{"compound": "tetragonal Ta₃Mg", "space_group": "#123", "method": "GGA-PBEsol", "cell volume [Å³]": 72.78, "number of atoms in the cell": 4}
{"compound": "Pd3Pt3Sn2Ge", "space_group": "P-62m", "method": "r²SCAN", "cell volume (9 atoms) [Å³]": 150.2}
{"compound": "tetragonal LaAgO", "space_group": "#129", "method": "GGA-PBEsol", "cell volume (Z = 2) [Å³]": 123.1}
{"compound": "InP (indium monophosphide)", "method": "SevenNet-0+D3(BJ) (machine-learned potential)", "cell volume [Å³]": 204.2, "number of formula units Z": 4}
{"compound": "triclinic CsGeTaS₅", "space_group": "#2", "method": "r²SCAN+rVV10", "cell volume [Å³]": 414.4, "number of formula units Z": 2}
{"compound": "monoclinic HfWO₅", "space_group": "#6", "method": "r²SCAN", "cell volume (7 atoms) [Å³]": 94.91}
{"compound": "Au5InF8", "space_group": "C2/m", "method": "HSE", "cell volume [Å³]": 563.6, "number of atoms in the cell": 28}
{"compound": "cubic K₂VMnF₆", "space_group": "#225", "method": "GGA-PBEsol", "cell volume [Å³]": 568.2, "number of atoms in the cell": 40}
{"compound": "tetragonal ordered Sn₀.₈Ge₀.₁Si₀.₁", "space_group": "#82", "method": "GGA-PBEsol", "cell volume (20 atoms) [Å³]": 637.2, "volume per atom [Å³]": 31.86}
{"compound": "trigonal ZrPt₂S₅Se", "space_group": "#156", "method": "rVV10", "cell volume [Å³]": 187.1, "number of formula units Z": 1, "volume per atom [Å³]": 20.79}
{"compound": "rhombohedral Th₂Zn₁₇", "space_group": "#166", "method": "r²SCAN", "cell volume (hexagonal axes) [Å³]": 909.1, "number of atoms in the cell": 57}
{"compound": "orthorhombic Cu₂InGaPb₄", "space_group": "#46", "method": "r²SCAN", "cell volume [Å³]": 755.8, "number of atoms in the cell": 32}
{"compound": "PbFCl-type lanthanum fluoroselenide", "space_group": "#129", "method": "SOGGA", "cell volume [Å³]": 118.2, "number of formula units Z": 2}
{"compound": "tetragonal Ag₃BiSe₄", "space_group": "#121", "method": "TM", "cell volume [Å³]": 443.7, "number of formula units Z": 2}
{"compound": "tetragonal Pb₂TaO₄", "space_group": "#139", "method": "GGA-PBEsol", "cell volume [Å³]": 209.9, "number of formula units Z": 2}
{"compound": "tetragonal ScAu₄", "space_group": "#87", "method": "GGA-PBE", "cell volume (10 atoms) [Å³]": 181.2}
{"compound": "NaNi4H8", "space_group": "C2/m", "method": "r²SCAN", "cell volume [Å³]": 244.9, "number of atoms in the cell": 26}
{"compound": "Hf3Pt2Ag3", "space_group": "P-62m", "method": "r²SCAN-L", "cell volume [Å³]": 152.4, "number of atoms in the cell": 8}
{"compound": "Cs3HTe", "space_group": "Pm-3m", "method": "r²SCAN", "cell volume (5 atoms) [Å³]": 205.5}
{"compound": "rock-salt barium monosulfide", "space_group": "#225", "method": "AM05", "cell volume [Å³]": 259.6, "number of formula units Z": 4}
{"compound": "orthorhombic Sc₃AsS₂", "space_group": "#71", "method": "r²SCAN", "cell volume [Å³]": 223.7, "number of formula units Z": 2}
{"compound": "trigonal Zn₆S₃Se₂Te", "space_group": "#156", "method": "MACE-MPA-0 (machine-learned potential)", "cell volume (Z = 1) [Å³]": 273.9}
{"compound": "rhombohedral Li₄Sc₂O₅", "space_group": "#160", "method": "r²SCAN", "cell volume (hexagonal axes, Z = 3) [Å³]": 330.7}
{"compound": "tetragonal PbHg₂F₆", "space_group": "#139", "method": "r²SCAN", "cell volume [Å³]": 272.5, "number of atoms in the cell": 18}
{"compound": "monoclinic ZnInGaTe₄", "space_group": "#5", "method": "WC", "cell volume (14 atoms) [Å³]": 431.7}
{"compound": "EuHg5", "space_group": "Cmmm", "method": "r²SCAN", "cell volume [Å³]": 310.6, "number of formula units Z": 2}
{"compound": "tetragonal ScMn₂Ge₄", "space_group": "#139", "method": "r²SCAN+rVV10", "cell volume (14 atoms) [Å³]": 227.5}
{"compound": "NaIn2Bi", "space_group": "I4/mmm", "method": "r²SCAN+rVV10", "cell volume (Z = 2) [Å³]": 213.5}
{"compound": "triclinic Pb₂TiO₅", "space_group": "#1", "method": "r²SCAN+rVV10", "cell volume (Z = 10) [Å³]": 1042}
{"compound": "chalcopyrite MgSiAs2", "space_group": "I-42d", "method": "PET-OMAD-S (machine-learned potential)", "cell volume (16 atoms) [Å³]": 374.0, "volume per atom [Å³]": 23.38}
{"compound": "tetragonal LaAu₄Al₃", "space_group": "#123", "method": "r²SCAN", "cell volume [Å³]": 160.4, "number of formula units Z": 1}
{"compound": "trigonal AlB₂P₃", "space_group": "#156", "method": "r²SCAN", "cell volume [Å³]": 86.70, "number of atoms in the cell": 6}